Calculated properties

## HfS2 (space group P63/mmc), interstitial Li, in the growth that favours it most
r2SCAN+rVV10 with HSE06 band edges results
formation energy ΔE_f with the Fermi level at the center of the bandgap: -0.71 eV

## In2GaCrO6 (space group R3)
r2SCAN+U results
ratio of bulk modulus to shear modulus: 2.20
longitudinal sound velocity v_L: 6.77 km s⁻¹
transverse acoustic velocity: 3.60 km s⁻¹
mean sound velocity v_m: 4.02 km s⁻¹
T_Debye: 538 K
minimum lattice thermal conductivity κ_min: 1.6 W m-1 K-1

## Ta2WO6 (tantalum tungsten oxide) (space group P4_2/mnm, #136)
r2SCAN+U results
elastic stiffness C11: 322 GPa
elastic stiffness C12: 249 GPa
elastic stiffness C13: 150 GPa
elastic stiffness C33: 396 GPa
elastic stiffness C44: 83.4 GPa
elastic stiffness C66: 260 GPa

## NiAuSe4 (nickel gold selenide) (space group P2/m, #10)
r2SCAN meta-GGA results
bandwidth of the spin-wave dispersion: 356 meV

## TaNb14Zn (space group P4/mmm)
r2SCAN meta-GGA results
intraband plasma frequency: 5.63 eV
√⟨v_F²⟩: 4.56 ×10⁵ m/s
ρ_0 × λ: 7.67 ×10⁻¹⁶ Ω m²
lowest free-carrier plasma energy: 5.62 eV
largest principal plasma frequency: 5.67 eV
ρ_0λ along the best axis: 7.57 ×10⁻¹⁶ Ω m²

## Rh-Ag-Sn compound Rh2AgSn2 (space group P4/mbm, #127)
r2SCAN meta-GGA results
cell volume per atom: 18 A^3/atom

## Sr-Pd-Zn-Sn compound Sr2Pd4Zn3Sn (space group P-4m2, #115)
r2SCAN meta-GGA results
ε_2 at 0.5 eV excluding the intraband (Drude) term: 99
ε_2 at 0.75 eV excluding the intraband (Drude) term: 56
ε_2 at 1 eV excluding the intraband (Drude) term: 32
ε_2 at 1.25 eV excluding the intraband (Drude) term: 26
ε_2 at 1.5 eV excluding the intraband (Drude) term: 18
ε_2 at 2 eV excluding the intraband (Drude) term: 11

## Ba-Ca-La-Au compound BaCa2LaAu4 (space group R-3m, #166)
r2SCAN meta-GGA results
intraband plasma frequency: 3.82 eV
√⟨v_F²⟩: 5.28 ×10⁵ m/s
ρ_0 × λ: 18.8 ×10⁻¹⁶ Ω m²
lowest free-carrier plasma energy: 2.77 eV
largest principal plasma frequency: 4.25 eV
ρ_0λ along the best axis: 15.4 ×10⁻¹⁶ Ω m²